Simulation summary

crystal & space group & expt. & functional & remark & result \\
\hline
Sr2NiTeO6 & No. 87 & - & r²SCAN+U & - & maximum phonon frequency 762 cm⁻¹; average phonon wavenumber 322 cm⁻¹; Debye temperature from the mean phonon frequency 618 K; largest phonon band gap 116 cm⁻¹; vibrational zero-point energy 59.9 meV atom⁻¹; specific heat capacity at constant volume cV (T = 298 K) 0.434 kJ/(kg K) \\
Ag2ZnSnTe4 & I-42m & - & r²SCAN+rVV10 & may be too low, without LO-TO splitting & maximum phonon frequency 200 cm⁻¹ \\
LaAgZnAs2 & No. 156 & - & r2SCAN & - & maximum phonon frequency 204 cm⁻¹; highest long-wavelength LO phonon frequency ωLO 201 cm⁻¹ \\
CoTeO4 & No. 14 & - & r²SCAN+U & - & maximum phonon frequency 756 cm⁻¹; average phonon wavenumber 385 cm⁻¹; Debye temperature from the mean phonon frequency 739 K; largest phonon band gap 37 cm⁻¹; vibrational zero-point energy 71.7 meV atom⁻¹; specific heat capacity at constant volume cV (T = 298 K) 0.442 kJ/(kg K) \\
YInSe3 & No. 160 & - & r²SCAN+rVV10 & - & maximum phonon frequency 267 cm⁻¹; highest long-wavelength LO phonon frequency ωLO 267 cm⁻¹; average phonon wavenumber 138 cm⁻¹; Debye temperature from the mean phonon frequency 264 K; largest phonon band gap 21 cm⁻¹; vibrational zero-point energy 25.6 meV atom⁻¹ \\
21R-SiC & No. 160 & SiC (3C, F-43m): zone-centre LO phonon 971 cm⁻¹ (single crystal, 298 K, Raman); SiC (phase not stated): Debye temperature 1200 K (298 K) & r2SCAN & - & maximum phonon frequency 978 cm⁻¹; highest long-wavelength LO phonon frequency ωLO 978 cm⁻¹; average phonon wavenumber 602 cm⁻¹; Debye temperature from the mean phonon frequency 1156 K; largest phonon band gap 108 cm⁻¹; vibrational zero-point energy 112.0 meV atom⁻¹ \\
RbCr3S3 & No. 176 & - & r2SCAN & - & maximum phonon frequency 351 cm⁻¹; average phonon wavenumber 201 cm⁻¹; Debye temperature from the mean phonon frequency 385 K; largest phonon band gap 19 cm⁻¹; vibrational zero-point energy 37.3 meV atom⁻¹; specific heat capacity at constant volume cV (T = 298 K) 0.472 kJ/(kg K) \\
YNi4As2 & No. 136 & - & r2SCAN & - & maximum phonon frequency 282 cm⁻¹; average phonon wavenumber 176 cm⁻¹; Debye temperature from the mean phonon frequency 337 K; largest phonon band gap 0 cm⁻¹; vibrational zero-point energy 32.7 meV atom⁻¹; specific heat capacity at constant volume cV (T = 298 K) 0.346 kJ/(kg K) \\
K2ZnP2O7 & No. 136 & - & r2SCAN & - & maximum phonon frequency 1251 cm⁻¹; average phonon wavenumber 438 cm⁻¹; Debye temperature from the mean phonon frequency 840 K; largest phonon band gap 180 cm⁻¹; vibrational zero-point energy 81.4 meV atom⁻¹; specific heat capacity at constant volume cV (T = 298 K) 0.657 kJ/(kg K) \\
Li2SnF6 & P42/mnm & - & r2SCAN & - & maximum phonon frequency 632 cm⁻¹; highest long-wavelength LO phonon frequency ωLO 632 cm⁻¹; average phonon wavenumber 303 cm⁻¹; Debye temperature from the mean phonon frequency 581 K; largest phonon band gap 0 cm⁻¹; vibrational zero-point energy 56.3 meV atom⁻¹ \\
AgPd(SO4)2 & C2/m & - & r2SCAN & may be too low, without LO-TO splitting & maximum phonon frequency 1260 cm⁻¹ \\
KSmTe2 & No. 166 & - & r²SCAN+rVV10 & - & maximum phonon frequency 170 cm⁻¹; highest long-wavelength LO phonon frequency ωLO 170 cm⁻¹; average phonon wavenumber 100 cm⁻¹; Debye temperature from the mean phonon frequency 191 K; largest phonon band gap 0 cm⁻¹; vibrational zero-point energy 18.5 meV atom⁻¹ \\
CaB2S4 & No. 66 & - & r2SCAN & - & maximum phonon frequency 801 cm⁻¹; average phonon wavenumber 357 cm⁻¹; Debye temperature from the mean phonon frequency 684 K; largest phonon band gap 143 cm⁻¹; vibrational zero-point energy 66.4 meV atom⁻¹; specific heat capacity at constant volume cV (T = 298 K) 0.702 kJ/(kg K) \\
KPd2O3 & No. 166 & - & r2SCAN & - & maximum phonon frequency 599 cm⁻¹; highest long-wavelength LO phonon frequency ωLO 599 cm⁻¹; average phonon wavenumber 323 cm⁻¹; Debye temperature from the mean phonon frequency 620 K; largest phonon band gap 44 cm⁻¹; vibrational zero-point energy 60.1 meV atom⁻¹ \\
Ba2MgF6 & No. 164 & - & r2SCAN & - & maximum phonon frequency 524 cm⁻¹; highest long-wavelength LO phonon frequency ωLO 524 cm⁻¹; average phonon wavenumber 232 cm⁻¹; Debye temperature from the mean phonon frequency 445 K; largest phonon band gap 25 cm⁻¹; vibrational zero-point energy 43.2 meV atom⁻¹ \\
Ag2CO3 & P21/m & - & r2SCAN & - & maximum phonon frequency 1514 cm⁻¹; average phonon wavenumber 438 cm⁻¹; Debye temperature from the mean phonon frequency 840 K; largest phonon band gap 380 cm⁻¹; vibrational zero-point energy 81.4 meV atom⁻¹; specific heat capacity at constant volume cV (T = 298 K) 0.384 kJ/(kg K) \\
Ag2TaF8 & No. 12 & - & r²SCAN+rVV10 & has imaginary modes; may be too low, without LO-TO splitting & maximum phonon frequency 699 cm⁻¹ \\
MgZr4N5 & I4/m & - & r2SCAN & - & maximum phonon frequency 562 cm⁻¹; average phonon wavenumber 353 cm⁻¹; Debye temperature from the mean phonon frequency 677 K; largest phonon band gap 44 cm⁻¹; vibrational zero-point energy 65.6 meV atom⁻¹; specific heat capacity at constant volume cV (T = 298 K) 0.421 kJ/(kg K) \\
Zn2BeO3 & No. 44 & - & r2SCAN & - & maximum phonon frequency 883 cm⁻¹; highest long-wavelength LO phonon frequency ωLO 883 cm⁻¹; average phonon wavenumber 407 cm⁻¹; Debye temperature from the mean phonon frequency 781 K; largest phonon band gap 0 cm⁻¹; vibrational zero-point energy 75.7 meV atom⁻¹ \\
Ti6Ga2O & No. 225 & - & r2SCAN & may be too low, without LO-TO splitting & maximum phonon frequency 506 cm⁻¹ \\
Sr2MnWO6 & No. 14 & - & r²SCAN+U & - & maximum phonon frequency 814 cm⁻¹; average phonon wavenumber 308 cm⁻¹; Debye temperature from the mean phonon frequency 592 K; largest phonon band gap 95 cm⁻¹; vibrational zero-point energy 57.4 meV atom⁻¹; specific heat capacity at constant volume cV (T = 298 K) 0.395 kJ/(kg K) \\
La2O2Se & No. 164 & - & r2SCAN & - & maximum phonon frequency 525 cm⁻¹; highest long-wavelength LO phonon frequency ωLO 524 cm⁻¹; average phonon wavenumber 215 cm⁻¹; Debye temperature from the mean phonon frequency 413 K; largest phonon band gap 0 cm⁻¹; vibrational zero-point energy 40.0 meV atom⁻¹ \\
CaMnO2 & No. 59 & - & r²SCAN+U & - & maximum phonon frequency 555 cm⁻¹; highest long-wavelength LO phonon frequency ωLO 555 cm⁻¹; average phonon wavenumber 281 cm⁻¹; Debye temperature from the mean phonon frequency 539 K; largest phonon band gap 0 cm⁻¹; vibrational zero-point energy 52.2 meV atom⁻¹ \\
Ag3PtF7 & No. 8 & - & r2SCAN & - & maximum phonon frequency 591 cm⁻¹; highest long-wavelength LO phonon frequency ωLO 588 cm⁻¹; average phonon wavenumber 226 cm⁻¹; Debye temperature from the mean phonon frequency 433 K; largest phonon band gap 153 cm⁻¹; vibrational zero-point energy 41.9 meV atom⁻¹ \\
PdPtS2 & No. 47 & - & r2SCAN & may be too low, without LO-TO splitting & maximum phonon frequency 445 cm⁻¹ \\
ZnIn2Se2S2 & No. 1 & - & r²SCAN+rVV10 & - & maximum phonon frequency 339 cm⁻¹; highest long-wavelength LO phonon frequency ωLO 339 cm⁻¹; average phonon wavenumber 171 cm⁻¹; Debye temperature from the mean phonon frequency 328 K; largest phonon band gap 34 cm⁻¹; vibrational zero-point energy 31.8 meV atom⁻¹ \\
CsMnO4 & No. 62 & - & r2SCAN & - & maximum phonon frequency 1021 cm⁻¹; highest long-wavelength LO phonon frequency ωLO 1021 cm⁻¹; average phonon wavenumber 368 cm⁻¹; Debye temperature from the mean phonon frequency 705 K; largest phonon band gap 501 cm⁻¹; vibrational zero-point energy 68.4 meV atom⁻¹ \\
Mn3Co8Si5 & No. 221 & - & r2SCAN & - & maximum phonon frequency 406 cm⁻¹; average phonon wavenumber 264 cm⁻¹; Debye temperature from the mean phonon frequency 507 K; largest phonon band gap 0 cm⁻¹; vibrational zero-point energy 49.2 meV atom⁻¹; specific heat capacity at constant volume cV (T = 298 K) 0.446 kJ/(kg K) \\
CdBeTe2 & No. 33 & - & r²SCAN+rVV10 & - & maximum phonon frequency 466 cm⁻¹; highest long-wavelength LO phonon frequency ωLO 465 cm⁻¹; average phonon wavenumber 186 cm⁻¹; Debye temperature from the mean phonon frequency 356 K; largest phonon band gap 235 cm⁻¹; vibrational zero-point energy 34.5 meV atom⁻¹ \\
AgPO3 & No. 14 & - & r2SCAN & - & maximum phonon frequency 1255 cm⁻¹; highest long-wavelength LO phonon frequency ωLO 1253 cm⁻¹; average phonon wavenumber 444 cm⁻¹; Debye temperature from the mean phonon frequency 852 K; largest phonon band gap 113 cm⁻¹; vibrational zero-point energy 82.6 meV atom⁻¹ \\
Cs2NaCrF6 & No. 166 & - & r²SCAN+U & - & maximum phonon frequency 570 cm⁻¹; highest long-wavelength LO phonon frequency ωLO 568 cm⁻¹; average phonon wavenumber 230 cm⁻¹; Debye temperature from the mean phonon frequency 442 K; largest phonon band gap 91 cm⁻¹; vibrational zero-point energy 42.8 meV atom⁻¹ \\
Cr3B4 & No. 71 & - & r2SCAN & - & maximum phonon frequency 945 cm⁻¹; average phonon wavenumber 477 cm⁻¹; Debye temperature from the mean phonon frequency 915 K; largest phonon band gap 121 cm⁻¹; vibrational zero-point energy 88.7 meV atom⁻¹; specific heat capacity at constant volume cV (T = 298 K) 0.574 kJ/(kg K) \\